Calculated properties

DFT (r2SCAN) predicts that SmGaSb2 [C2221] (remark: 4f moments left out) has a magnetic moment of 0.00 μB/formula unit.
r2SCAN+rVV10 gives GaTa4Te4Se4 [F-43m] (remark: the magnetic order is undecided) a magnetic moment of 0.90 μB/formula unit.
DFT (r2SCAN) gives WBO4 [Amm2, no. 38] a magnetic moment of 0.00 μB/formula unit.
DFT (r2SCAN) predicts that cubic yttrium hydride oxide [F-43m, no. 216] has a magnetic moment of 0.00 μB/formula unit.
DFT (r2SCAN) gives Dy2OS2 [Pnma, no. 62] (remark: 4f moments left out) a magnetic moment of 0.00 μB/formula unit.
r2SCAN+rVV10 gives HfBrCl2 [Amm2, no. 38] a magnetic moment of 0.00 μB/formula unit.
DFT (r2SCAN) predicts that Sn8Al15CoO32 [P1, no. 1] (remark: the magnetic order is undecided) has a magnetic moment of 4.00 μB/formula unit.
DFT (r2SCAN) predicts that ZnMoN2 [P63/mmc] has a magnetic moment of 0.00 μB/formula unit.
DFT (r2SCAN) gives MoCrAs2 [Imm2] a magnetic moment of 0.00 μB/formula unit.
hybrid DFT (HSE06) gives corundum-type V2O3 [R-3c] (remark: other calculations of this phase find no net moment) a magnetic moment of 4.0 μB/formula unit.
r2SCAN+U gives monoclinic tungsten dioxide a magnetic moment of 0.00 μB/formula unit.
DFT (PBE) predicts that Co2ScGe [Fm-3m, no. 225] has a magnetic moment of 1.02 μB/formula unit.
vdW-DF3-opt2 gives ThTa2O4N2 [C2/m] a magnetic moment of 0.00 μB/formula unit.
DFT (r2SCAN) gives Cu2BaSiP3 [P42/mmc, no. 131] a magnetic moment of 0.00 μB/formula unit.
DFT (r2SCAN) gives Zr3B2N2 [P63/mmc, no. 194] a magnetic moment of 0.00 μB/formula unit.
r2SCAN+D4 gives MoLi3Cl6 [R3m, no. 160] a magnetic moment of 0.00 μB/formula unit.